First-principles data

crystal  symmetry  case  theory  result  measured
YbAu₂In₄  P2₁/m  -  r²SCAN  E above hull 8 meV atom⁻¹; E_coh 3.13 eV per atom; DOS at the Fermi level 0.39 per eV per atom; bare Sommerfeld coefficient 6.51 mJ/(mol K²); crystal density 10.64 g/cm^3; formation energy E_f calculated with spin–orbit coupling (SOC) -0.501 eV per atom  -
V2CrCo  P4/mmm  (110) surface, 4.1 Å film  PBEsol+DMFT  Sommerfeld coefficient γ 25.712 mJ/(mol K²)  -
Sn5Sb  P6/mmm  -  r²SCAN  E above hull 143 meV atom⁻¹; E_coh 3.01 eV per atom; DOS at the Fermi level 0.44 per eV per atom; bare Sommerfeld coefficient 6.24 mJ/(mol K²); crystal density 7.08 g/cm^3; formation energy E_f calculated with spin–orbit coupling (SOC) 0.139 eV per atom  -
Ir2PtNiAl2  P4mm  -  PBEsol+DMFT  Sommerfeld coefficient γ 12.438 mJ/(mol K²)  -
MgCrF6  R-3  -  r2SCAN+U  CV at 50 K 23.2 J/(mol K); CV at 100 K 68.0 J/(mol K); CV at 200 K 129.6 J/(mol K); CV at 298 K 159.2 J/(mol K); CV at 600 K 187.2 J/(mol K); CV at 1000 K 195.2 J/(mol K)  -
GdRu₂Al₁₀  Cmcm  -  r²SCAN  E above hull 0.0 meV atom⁻¹; E_coh 4.60 eV per atom; DOS at the Fermi level 0.23 per eV per atom; bare Sommerfeld coefficient 7.2 mJ/(mol K²); crystal density 4.98 g/cm^3  -
Mn2FeB2  P4/mbm  -  r2SCAN, harmonic, at constant volume  CV(298 K) from r2SCAN harmonic phonons 95.0 J/(mol K)  -
Mg₄Rh  Pbam  -  r²SCAN  E above hull 105 meV atom⁻¹; E_coh 2.64 eV per atom; DOS at the Fermi level 0.40 per eV per atom; bare Sommerfeld coefficient 4.70 mJ/(mol K²); crystal density 3.30 g/cm^3  -
Ba₂MoWO₆  Fm-3m  -  PBEsol+DMFT  Sommerfeld coefficient γ 43.82 mJ/(mol K²)  -
YFe₂Ni  R-3m  -  r²SCAN  E above hull 98 meV atom⁻¹; E_coh 4.61 eV per atom; DOS at the Fermi level 0.72 per eV per atom; bare Sommerfeld coefficient 6.80 mJ/(mol K²); crystal density 7.00 g/cm^3  -
VPd₉Sn₂  P4/mmm  -  r²SCAN  E above hull 3 meV atom⁻¹; E_coh 4.43 eV per atom; DOS at the Fermi level 0.29 per eV per atom; bare Sommerfeld coefficient 8.3 mJ/(mol K²); crystal density 11.1 g/cm^3; formation energy E_f calculated with spin–orbit coupling (SOC) -0.419 eV per atom  -
CaCO3  P321  -  r²SCAN  CV at 50 K 16.5 J/(mol K); CV at 100 K 40.0 J/(mol K); CV at 200 K 65.0 J/(mol K); CV at 298 K 79.5 J/(mol K); CV at 600 K 103.5 J/(mol K); CV at 1000 K 115.0 J/(mol K)  CaCO3 (R-3c): heat capacity 83.5 J/(mol K) (298 K)
KCr₅Te₆Se₂  C2/m  -  r2SCAN+rVV10  E above hull 30 meV atom⁻¹; E_coh 3.50 eV per atom; DOS at the Fermi level 0.22 per eV per atom; bare Sommerfeld coefficient 7.1 mJ/(mol K²); crystal density 5.67 g/cm^3; formation energy E_f calculated with spin–orbit coupling (SOC) -0.634 eV per atom  -
La₅Rh₂Ag  I4/mcm  -  r²SCAN  E above hull 25 meV atom⁻¹; E_coh 4.68 eV per atom; DOS at the Fermi level 1.04 per eV per atom; bare Sommerfeld coefficient 19.60 mJ/(mol K²); crystal density 7.33 g/cm^3  -
ZrCuAu  I4mm  -  r²SCAN  E above hull 61 meV atom⁻¹; E_coh 4.72 eV per atom; DOS at the Fermi level 0.33 per eV per atom; bare Sommerfeld coefficient 2.34 mJ/(mol K²); crystal density 11.38 g/cm^3; formation energy E_f calculated with spin–orbit coupling (SOC) -0.406 eV per atom  -
HfSe₃  P2₁/m  -  r2SCAN+rVV10  CV at 50 K 36.0 J/(mol K); CV at 100 K 69.6 J/(mol K); CV at 200 K 90.0 J/(mol K); CV at 298 K 95.2 J/(mol K); CV at 600 K 98.4 J/(mol K); CV at 1000 K 99.2 J/(mol K)  -